Simulation summary

| compound | symmetry | case | method | result |
|---|---|---|---|---|
| Sr3Si2As4 | C2/c, No. 15 | selenium atom occupying an arsenic lattice site, Wyckoff site 8f, x = 0.24, y = 0.43, z = 0.25, optimal growth conditions for forming this defect | r2SCAN+rVV10 with HSE06 band edges | E_form (EF at midgap) 0.63 eV |
| Zn2TeS | Cm, No. 8 | hydrogen at an interstitial site | r2SCAN with HSE06 band edges | charge-state transition level (+/-) referenced to the VBM 1.00 eV; charge-state transition level (+/-) under the CBM 1.10 eV |
| C13H13F2NO5 | P-1, No. 2 | - | r2SCAN+rVV10 | hull distance 336 meV/atom; E_coh 4.83 eV/atom; mass density 1.66 g/cm3 |
| K22CaCu8O16 | C2, No. 5 | - | r2SCAN+U | bulk elastic modulus 31 GPa |
| Rb2BaPb2UO9 | P-3c1, No. 165 | - | HSE06 | computed minimum direct band gap 2.05 eV; mass density 7.88 g/cm3; E_compound − E_competing phases 48 meV/atom |
| Ca2IrInN | P4/mmm, No. 123 | - | r²SCAN | N(EF) 0.52 per eV per atom |
| HfMn4Ga | F-43m, No. 216 | - | r²SCAN | shear modulus G 67.3 GPa; elastic modulus 159 GPa; Poisson's ratio 0.18; mass density 9.01 g/cm3; bulk modulus B 82.4 GPa; universal anisotropy factor AU 0.14 |
| CaGa4O7 | Pmn21 | - | HSE06 | computed minimum direct band gap 4.49 eV; computed Eg (with SOC) 4.47 eV |